Simulation summary

We ran PET-OMAD-S (machine-learned potential) on B1 SrTe and found that its v_L (polycrystal) is 3.469 km/s, its transverse sound velocity v_t of the polycrystalline aggregate is 2.028 km/s and its elastic Debye temperature θ_D is 202.6 K.
We ran GGA-PBEsol on cubic Ba3Sr (#225) and found that its v_L (polycrystal) is 2.225 km/s, its transverse sound velocity v_t of the polycrystalline aggregate is 1.294 km/s and its elastic Debye temperature θ_D is 111.5 K.
We ran GGA-PBE on rhombohedral Mg2O6SnTi (#146) and found that its v_L (polycrystal) is 7.293 km/s, its transverse sound velocity v_t of the polycrystalline aggregate is 4.009 km/s and its elastic Debye temperature θ_D is 595.8 K.
We ran SevenNet-0 (machine-learned potential) on monoclinic AlGaInN3 (#9) and found that its v_L (polycrystal) is 7.045 km/s, its transverse sound velocity v_t of the polycrystalline aggregate is 3.849 km/s and its elastic Debye temperature θ_D is 549.7 K.
We ran GGA-PBEsol on tetragonal Al2PSb (#115) (uniaxially strained by +0.75% along [001]) and found that its v_L (polycrystal) is 5.724 km/s, its transverse sound velocity v_t of the polycrystalline aggregate is 3.206 km/s and its elastic Debye temperature θ_D is 365.8 K.
We ran GGA-PBEsol on zinc-blende CdTe (F-43m) and found that its v_L (polycrystal) is 3.210 km/s, its transverse sound velocity v_t of the polycrystalline aggregate is 1.544 km/s and its elastic Debye temperature θ_D is 159.2 K. Experiment gives CdTe (F-43m) a longitudinal speed of sound of 3.35 km/s (zincblende), a transverse speed of sound of 1.7 km/s (zincblende, 300 K) and a Debye temperature of 160 K (zincblende, calorimetric, low-temperature limit).
When cubic Nb (#229) is calculated with GGA-PBE, the v_L (polycrystal) is 4.992 km/s, the transverse sound velocity v_t of the polycrystalline aggregate is 1.903 km/s and the elastic Debye temperature θ_D is 244.8 K. In experiments on it, the longitudinal speed of sound is 5068 m/s (293 K), the transverse speed of sound is 2100 m/s (bcc) and the Debye temperature is 275 K (bcc, 298 K).
We ran PET-OMAD-S (machine-learned potential) on cubic In4P3Sb (#215) and found that its v_L (polycrystal) is 4.289 km/s, its transverse sound velocity v_t of the polycrystalline aggregate is 2.332 km/s and its elastic Debye temperature θ_D is 256.6 K.